DFT results

Na2CuTiO4 [P-1]; r²SCANh (remark: the magnetic order is undecided); net moment per formula unit: 0.00 μB
CoLa2NiO6 [R-3, #148]; HISS; net moment per formula unit: 3.0 μB